DFT results

We ran r2SCAN on In4Zn2La3 (space group C2/m) and found that its elastic constant (C46) is -3.3 GPa.

We ran r2SCAN on GaInZnSe2S2 (space group C2) and found that its elastic constant (C46) is 0.3 GPa.

When Sr4GaCN5 (space group P21/c) is calculated with r2SCAN, the elastic constant (C44) is 54.8 GPa, the elastic constant (C55) is 37.4 GPa, the elastic constant (C66) is 34.8 GPa, the elastic constant (C15) is -32.9 GPa, the elastic constant (C25) is -8.2 GPa and the elastic constant (C35) is -14.6 GPa.

We ran r2SCAN on BiTi3N (space group Cmcm) and found that its elastic constant (C44) is 59.6 GPa, its elastic constant (C55) is 67.3 GPa and its elastic constant (C66) is 64.2 GPa.

When CsLaS2O8 (space group P21/c) is calculated with r2SCAN, the elastic constant (C46) is -2.2 GPa.

We ran r2SCAN on GaPt6Nb (space group P4/mmm) and found that its elastic constant (C11) is 344 GPa, its elastic constant (C12) is 206 GPa, its elastic constant (C13) is 201 GPa, its elastic constant (C33) is 336 GPa, its elastic constant (C44) is 102 GPa and its elastic constant (C66) is 115 GPa.

We ran r2SCAN+U+rVV10 on MoF4 (space group P1) and found that its elastic constant (C11) is 159 GPa, its elastic constant (C12) is 66.2 GPa, its elastic constant (C13) is 5.4 GPa, its elastic constant (C22) is 161 GPa, its elastic constant (C23) is 4.0 GPa and its elastic constant (C33) is 43.4 GPa.

We ran r2SCAN on IrMg13 (space group C2/m) and found that its elastic constant (C11) is 94.6 GPa, its elastic constant (C12) is 27.6 GPa, its elastic constant (C13) is 32.4 GPa, its elastic constant (C22) is 73.1 GPa, its elastic constant (C23) is 35.1 GPa and its elastic constant (C33) is 81.8 GPa.

When CoFeB2 (space group Pmc21) is calculated with r2SCAN, the elastic constant (C11) is 495 GPa, the elastic constant (C12) is 196 GPa, the elastic constant (C13) is 213 GPa, the elastic constant (C22) is 479 GPa, the elastic constant (C23) is 172 GPa and the elastic constant (C33) is 387 GPa.

We ran r2SCAN on MgLi2SiO4 (space group P21/c) and found that its elastic constant (C44) is 51.2 GPa, its elastic constant (C55) is 63.6 GPa, its elastic constant (C66) is 54.3 GPa, its elastic constant (C15) is 3.8 GPa, its elastic constant (C25) is 3.6 GPa and its elastic constant (C35) is 6.4 GPa.

We ran r2SCAN+rVV10 on CuNd3GeSe7 (space group P63) and found that its elastic constant (C11) is 109 GPa, its elastic constant (C12) is 36.9 GPa, its elastic constant (C13) is 45.1 GPa, its elastic constant (C33) is 88.9 GPa and its elastic constant (C44) is 32.7 GPa.

When CsAg3Se2 (space group C2/m) is calculated with r2SCAN+rVV10, the elastic constant (C46) is 7.1 GPa.

We ran r2SCAN+rVV10 on Sc4CaSb5 (space group Immm) and found that its elastic constant (C44) is 19.9 GPa, its elastic constant (C55) is 63.8 GPa and its elastic constant (C66) is 19.5 GPa.

When cubic perovskite NiAgF3 is calculated with r2SCAN+U, the elastic constant (C11) is 189 GPa, the elastic constant (C12) is 60.2 GPa and the elastic constant (C44) is 24.8 GPa.

We ran r2SCAN on SnInPt2Ba (space group P21/m) and found that its elastic constant (C44) is 23.6 GPa, its elastic constant (C55) is 28.0 GPa, its elastic constant (C66) is 10.9 GPa, its elastic constant (C15) is 4.6 GPa, its elastic constant (C25) is -4.0 GPa and its elastic constant (C35) is 1.2 GPa.

When Bi2BaS4 (space group Cc) is calculated with r2SCAN+rVV10, the elastic constant (C46) is -0.8 GPa.